Simulation summary

| compound | symmetry | case | theory | remark | result |
|---|---|---|---|---|---|
| Fr2VOF4·H2O | C2/c | - | r²SCAN+U shifted to the HSE06 gap | - | RI (long-wavelength limit) 1.60; ε_inf 2.55; refractive index at 589 nm 1.61; long-wavelength birefringence 0.114; optical anisotropy Δn (589 nm) 0.122; Abbe value 62 |
| silver gallium tin sulfide (AgGaSnS4) | I-4 | - | r²SCAN+rVV10 and r²SCAN | - | elastic stiffness C16 -0.2 GPa |
| rubidium praseodymium selenide (RbPrSe2) | R-3m | - | mBEEF | doubtful | near-Fermi-level density of states (DOS, window half-width ≈ 0.2 eV) 0.961 states/eV per atom |
| Gd4Al4O11 | Pm | - | r²SCAN shifted to the HSE06 gap | - | calculated absorption edge offset above E_g 0.13 eV; direct absorption onset at α = 10 μm⁻¹ 2.99 eV; linear absorption coefficient (direct transitions, 589 nm) 0.00 per μm; ideal PCE at 0.5 μm absorber thickness (direct transitions only) 11.1 % |
| ordered Hf0.5Ti0.5 | Cmcm | - | DFT (r2SCAN) | - | DOS(E_F) 0.87 per eV per atom |
| Mg4B6O12S | I-43m | - | DFT (r2SCAN) | - | constant-volume specific heat capacity at 298 K 0.820 J/g·K |
| PbSi4Te4Se | R3m | - | vdW-DF-cx | - | formation energy per atom 0.04 eV/atom |
| intermetallic DyAuIn | P-62m | - | DFT (r2SCAN) | - | compression modulus 95 GPa |
| silver indium tin selenide (AgInSnSe4) | I-4 | - | r²SCAN and r²SCAN+rVV10 | signs depend on the cell's orientation | bare electronic contribution to r41 -4.19 pm/V; bare electronic contribution to r63 -4.24 pm/V; bare electronic contribution to r51 2.26 pm/V; bare electronic contribution to r13 2.29 pm/V |
| intermetallic HfTiZn | I4mm | - | DFT (r2SCAN) | - | interband imaginary permittivity ε″ at 0.5 eV 23; interband imaginary permittivity ε″ at 0.75 eV 19; interband imaginary permittivity ε″ at 1 eV 26; interband imaginary permittivity ε″ at 1.25 eV 22; interband imaginary permittivity ε″ at 1.5 eV 28; interband imaginary permittivity ε″ at 2 eV 29 |
| cesium potassium antimonide (Cs2KSb) | P6_3/mmc | - | r²SCAN+rVV10 | - | cesium electric field gradient (V_zz) -4.20 ×10²¹ V/m²; (V_xx − V_yy)/V_zz at the Cs site 0.00; magnitude of the Cs quadrupole coupling constant 0.348 MHz; maximum cesium nuclear quadrupole resonance (NQR) frequency 0.075 MHz; potassium electric field gradient (V_zz) 3.90 ×10²¹ V/m²; (V_xx − V_yy)/V_zz at the K site 0.00 |
| AgAlGeO4 | I-4 | - | r²SCAN shifted to the HSE06 gap | - | direct absorption onset at α = 1 μm⁻¹ 4.19 eV; calculated absorption edge offset above E_g 0.72 eV; direct absorption onset at α = 10 μm⁻¹ 6.08 eV; linear absorption coefficient (direct transitions, 589 nm) 0.00 per μm; ideal PCE at 0.5 μm absorber thickness (direct transitions only) 0.0 % |
| SrYGa3 | Cmcm | - | DFT (r2SCAN) | - | interband imaginary permittivity ε″ at 3 eV 11; interband imaginary permittivity ε″ at 5 eV 7.6 |
| Si2N2O | Cmc2_1 | P–P complex (P(Si)–P(Si)) | DFT (r2SCAN) | - | binding energy of the complex (positive = bound) for (P(Si)–P(Si))•• from P(Si)• + P(Si)• -0.85 eV; binding energy of the complex (positive = bound) for (P(Si)–P(Si))× from P(Si)′ + P(Si)• 1.87 eV; binding energy of the complex (positive = bound) for (P(Si)–P(Si))′′ from P(Si)′ + P(Si)′ 0.27 eV |
| cubic BaF2 | - | - | DFT (r2SCAN) | - | mass-specific heat capacity at room temperature 0.409 J/g·K |
| intermetallic Ti6Nb5Pd | Immm | - | DFT (r2SCAN) | - | closest Ti–Pd contact distance 2.75 angstrom; closest Ti–Nb contact distance 2.76 angstrom |
| lanthanum niobium oxide (LaNbO4) | I4_1/amd | - | DFT (r2SCAN) | - | electron band mass 1.20 mₑ |
| intermetallic PdIn | - | (001)-cut slab, about 10 Å thick, with Al for the outermost In | HSE12s | - | calculated bandgap 0.00 eV |
| K2SrCl4 | Pbam | - | r²SCAN+rVV10 | - | ⟨V_Bader⟩(K) 21.0 Å³; ⟨V_Bader⟩(Sr) 18.8 Å³; ⟨V_Bader⟩(Cl) 36.2 Å³ |
| Dy2CdS4 | Fd-3m | - | r²SCAN+rVV10 | - | compression modulus 72 GPa |
| chromium hafnium selenide (Cr4HfSe8) | P-3m1 | - | DFT (r2SCAN) | - | near-Fermi-level density of states (DOS, window half-width ≈ 0.4 eV) 0.283 states/eV per atom; spin polarization near E_F 57.86 %; maximum spin magnetic moment on a single atom 3.044 μ_B |
| sodium lanthanum sulfide (NaLaS2) | R-3m | - | hybrid DFT (HSE06) | - | calculated smallest valence-to-conduction band separation at the same k-point 3.81 eV; calculated electronic band gap E_g with SOC included 3.33 eV |
| Pd7Cu | Fm-3m | - | DFT (r2SCAN) | - | copper electric field gradient (V_zz) 0.00 ×10²¹ V/m² |
| SrBi(BO3)2 | C2/c | - | DFT (r2SCAN) | - | elastic stiffness C44 24.0 GPa; elastic stiffness C55 27.2 GPa; elastic stiffness C66 72.1 GPa; elastic stiffness C15 18.2 GPa; elastic stiffness C25 3.6 GPa; elastic stiffness C35 16.5 GPa |